First-principles data

tetragonal AuNiPt8 [P4/m] by PBEsol+DMFT -> γ 46.87 mJ/(mol K²)
tetragonal PtCoCa2N [P4/mmm] by PBEsol+DMFT -> γ 37.155 mJ/(mol K²)
tetragonal Zn2PdY3 [P4/mmm] by PBEsol+DMFT -> γ 9.408 mJ/(mol K²)
Ca2PtNi3 [R-3m] by PBEsol+DMFT -> γ 22.008 mJ/(mol K²)
tetragonal Pd2BaSb2 [P4/nmm] by PBEsol+DMFT -> γ 6.290 mJ/(mol K²)
tetragonal CuCoY2C [P4/mmm], lattice fixed to that of Y2CoPdC by PBEsol+DMFT -> γ 5.945 mJ/(mol K²)
V2TaIr9 [P4/mmm] by PBEsol+DMFT -> γ 14.08 mJ/(mol K²)
orthorhombic SnNiBaGe2 [Fmm2] by PBEsol+DMFT -> γ 4.750 mJ/(mol K²)
Pd2Sn3 [P63/mmc], (0001) surface, 6.5 Å film by PBEsol+DMFT -> γ 5.525 mJ/(mol K²)
L12 TiCo3 [Pm-3m], +0.75% biaxial strain in the (001) plane by PBEsol+DMFT -> γ 24.144 mJ/(mol K²)
Ru2O2BrF3 [C2] by PBEsol+DMFT -> γ 3.480 mJ/(mol K²)
W2MoCrN4 [P-62m] by PBEsol+DMFT -> γ 13.960 mJ/(mol K²)
CrV2ZnN [P4/mmm] by PBEsol+DMFT -> γ 23.975 mJ/(mol K²)
hexagonal Mn3Ge [P63/mmc] by PBEsol+DMFT -> γ 76.80 mJ/(mol K²); vs expt.: Mn3Ge (phase not stated): Sommerfeld coefficient 22.48 mJ/(mol K²) (single crystal, fit over 2-15 K, low-temperature specific heat)
tetragonal Ti2Si [I4/mcm] by PBEsol+DMFT -> γ 4.077 mJ/(mol K²)
hexagonal AlCrTiC(11-20) [P-6m2], t_film = 5.8 Å by PBEsol+DMFT -> γ 6.488 mJ/(mol K²)
TiNb2B2 [P4/mbm], (100) surface, 12.2 Å film by PBEsol+DMFT -> γ 13.060 mJ/(mol K²)
tetragonal TiZrMg2 [P4mm] by PBEsol+DMFT -> γ 7.744 mJ/(mol K²)
tetragonal Ru2TiTa [P4/mmm] by PBEsol+DMFT -> γ 8.752 mJ/(mol K²)
Zr2FeIr2CoAl2 [P-4m2], +1% uniaxial strain along [001] by PBEsol+DMFT -> γ 20.312 mJ/(mol K²)
RuCo4Ag3 [P1] by PBEsol+DMFT -> γ 124.32 mJ/(mol K²)
tetragonal CuAlCo5 [I4mm] by PBEsol+DMFT -> γ 71.75 mJ/(mol K²)
RuIrO4 [Cmmm] by PBEsol+DMFT -> γ 11.040 mJ/(mol K²)
tetragonal lutetium nickel borocarbide (LuNi2B2C) [I4/mmm], +0.5% [001] uniaxial strain by PBEsol+DMFT -> γ 9.912 mJ/(mol K²); vs expt.: unstrained LuNi2B2C (I4/mmm): Sommerfeld coefficient 19.5 mJ/(mol K²) (single crystal)
Ni6AlS2 [I4mm] by PBEsol+DMFT -> γ 18.972 mJ/(mol K²)
YMnVSi2 [I-4m2], (100) surface, 7.6 Å film by PBEsol+DMFT -> γ 37.225 mJ/(mol K²)
tetragonal Ru2YP2 [I4/mmm] by PBEsol+DMFT -> γ 4.945 mJ/(mol K²)
tetragonal CuRhSrGe2 [I-4m2] by PBEsol+DMFT -> γ 7.220 mJ/(mol K²)
NiAgBi4 [P4/mmm] by PBEsol+DMFT -> γ 6.822 mJ/(mol K²)
tetragonal AlNi5Se2 [I4/mmm], sheet, 3 ML by PBEsol+DMFT -> γ 13.536 mJ/(mol K²)
cubic Ga3HfCo4 [Im-3m] by PBEsol+DMFT -> γ 21.776 mJ/(mol K²)
tetragonal Ru3Sc2Ta [P4/mmm] by PBEsol+DMFT -> γ 4.038 mJ/(mol K²)